Simulation summary

## monoclinic Li3TaO4 in Pm
SCAN+rVV10 results
remark: doubtful: the cell isn't fully relaxed
unit cell volume: 92.90 Å³
number of atoms in the cell: 8

## pyrite-type GeO2
MS1 results
unit cell volume (Z = 4): 104.5 Å³
volume per atom: 8.705 Å³

## monoclinic V2PdAg in C2/m
DFT-PBEsol results
unit cell volume (8 atoms): 113.2 Å³

## LiGaO2 in Pna21
DFT-PBE results
unit cell volume: 179.0 Å³
number of formula units Z: 4
volume per atom: 11.19 Å³

## Ga3NAs2 in P3m1
DFT-HSE06 results
unit cell volume (6 atoms): 113.2 Å³

## tetragonal TaV4Al3 in I4/mcm
DFT-PBE results
cell volume: 482.6 Å³
number of formula units Z: 4
volume per atom: 15.08 Å³

## MnP-type NiSi
revTPSS results
unit cell volume (8 atoms): 93.68 Å³

## tetragonal MgCdZn2O4 in I-4m2
DFT-r2SCAN results
unit cell volume: 170.7 Å³
number of atoms in the cell: 16

## tetragonal Cd2ZnS2Se in I-4m2
PET-OMAD-S (machine-learned potential) results
unit-cell volume (12 atoms): 285.6 Å³

## monoclinic Ag2Au2As3PO8 in Pm
r2SCAN+D3(BJ) results
volume of the conventional unit cell: 239.3 Å³
number of atoms in the cell: 16

## Ti2NbVN4 in C2/m
GFN1-xTB (tight binding) results
unit-cell volume (Z = 2): 131.3 Å³

## CdHg3TeSe3 in Cm
DFT (LDA) results
cell volume V (16 atoms): 469.8 Å³
volume per atom: 29.36 Å³

## orthorhombic MgPd5P4 in Pmm2
r2SCAN+rVV10 results
unit cell volume (Z = 1): 156.0 Å³
volume per atom: 15.60 Å³

## C18H16Cl2 in P-1
r2SCAN+rVV10 results
unit-cell volume: 348.1 Å³
number of formula units Z: 1

## triclinic Ga4PAsSb2 in P1
DFT-PBE results
unit cell volume: 415.3 Å³
number of formula units Z: 2

## TaWMoS6 in Cm
rVV10 results
cell volume (18 atoms): 340.3 Å³

## Zr6Bi2SbO6 in Fmmm
MACE-MPA-0 (machine-learned potential) results
volume of the unit cell: 974.3 Å³
number of formula units Z: 4

## GeSb2Te4 in R-3m
MACE-MPA-0 (machine-learned potential) results
volume of the conventional unit cell (hexagonal axes): 639.1 Å³
number of atoms in the cell: 21
volume per atom: 30.43 Å³

## hexagonal RuB in P-6m2
DFT-r2SCAN results
unit cell volume: 20.17 Å³
number of formula units Z: 1

## orthorhombic Ga2SnGeS6 in Fdd2
RPBE results
volume of the unit cell (160 atoms): 4368 Å³

## cubic Mn6PtPd in Fm-3m
DFT-PBEsol results
volume of the conventional unit cell (Z = 4): 367.7 Å³

## tetragonal CuW2O6 in P4/mmm
DFT-r2SCAN results
unit-cell volume: 116.1 Å³
number of atoms in the cell: 9
volume per atom: 12.90 Å³

## rhombohedral Sr12RhPd6 in R-3
DFT-r2SCAN results
unit cell volume (hexagonal axes): 2014 Å³
number of atoms in the cell: 57
volume per atom: 35.34 Å³

## orthorhombic SrCoN3 in Cmcm
DFT-r2SCAN results
unit cell volume: 269.6 Å³
number of atoms in the cell: 20

## WMoSi4 in P4/mmm
DFT-r2SCAN results
volume of the unit cell: 80.28 Å³
number of formula units Z: 1

## NdTe2 in P4/nmm
DFT-r2SCAN results
conventional cell volume: 187.5 Å³
number of formula units Z: 2

## tetragonal AlBAs2 in P-4m2
DFT-PBEsol results
cell volume V (8 atoms): 143.7 Å³

## monoclinic Ba3La3AlGa2Si3 in C2
HSEsol results
cell volume V (24 atoms): 707.3 Å³

## orthorhombic InAg3O2 in Pmma
revPBE results
volume of the conventional unit cell (Z = 2): 246.8 Å³

## high cristobalite (SiO2)
MACE-MPA-0 (machine-learned potential) results
unit cell volume: 415.0 Å³
number of formula units Z: 8

## rhombohedral Al2C in R-3
DFT-r2SCAN results
volume of the conventional unit cell (hexagonal axes, Z = 72): 2780 Å³

## monoclinic AgZnInSe3 in Cm
DFT-PBEsol results
conventional cell volume (12 atoms): 306.6 Å³